Calculated properties

1. In2S3 (space group Cmc21), sheet, 1 layer: r2SCAN+D3(BJ)-ATM (remark: doubtful) direction-averaged hole mass mh (harmonic mean) 1.519 m_e
2. monoclinic strontium vanadium fluoride Sr2VF6 (space group P21/c, no. 14): r2SCAN+U asymptotic Curie temperature 0.12 K
3. ScMgZn4 (space group F-43m): r2SCAN imaginary dielectric function ε2 (interband only) at 0.5 eV 29, imaginary dielectric function ε2 (interband only) at 0.75 eV 58, imaginary dielectric function ε2 (interband only) at 1 eV 60, imaginary dielectric function ε2 (interband only) at 1.25 eV 33, imaginary dielectric function ε2 (interband only) at 1.5 eV 43, imaginary dielectric function ε2 (interband only) at 2 eV 16
4. orthorhombic Rb2CuAgHfTe4 (space group C222, no. 21): AM05 (remark: doubtful: it includes the strain energy of another functional's geometry) formation energy per atom -0.69 eV per atom
5. orthorhombic Ni3Ga2GeSi3 (space group Cmce, no. 64), (1 0 0) surface plane, ISPIN = 1: r2SCAN E_vac − EF 4.83 eV
6. tetragonal Ba-Ag-Al compound BaAg2Al2 (space group I4/mmm, no. 139): r2SCAN density of electronic states at εF 0.53 per eV per atom
7. rhombohedral thulium iron carbide Tm2Fe17C3 (space group R-3m, no. 166): r2SCAN average partial charge on thulium by Bader partitioning 1.72 e, average partial charge on iron by Bader partitioning 0.05 e, average partial charge on carbon by Bader partitioning -1.44 e
8. trigonal silver aluminum sulfide AgAlS2 (space group P3m1, no. 156), S 2p, reference: 2H-TaS2, in space group 194: r2SCAN VBM-referenced binding energy (BE) 160.77 eV, core-electron binding energy shift (ΔCEBE) -0.04 eV, core-level binding energy shift due to initial-state effects -0.70 eV, core-level shift due to final-state effects 0.66 eV
9. trigonal sodium bismuth magnesium chloride NaBiMgCl6 (space group P-31c, no. 163): r2SCAN+rVV10 effective hole mass parallel to the ab plane 3.5 m_e, mh* along c 11 m_e
10. Ca2Si(100) (Pnma) covered by HfSiO4(110) (I41/amd): r2SCAN+rVV10 interfacial work of separation 0.818 J/m^2, shortest interatomic distance across the interface 2.25 angstrom, interfacial dipole shift 1.29 eV
11. TiIr5 (space group Cmmm): r2SCAN-L calculated E_gap 0.00 eV
12. monoclinic Pd-Ag-Au compound Pd3Ag2Au (space group P21/m, no. 11): r2SCAN average partial charge on palladium by Bader partitioning -0.06 e, average partial charge on silver by Bader partitioning 0.19 e, average partial charge on gold by Bader partitioning -0.21 e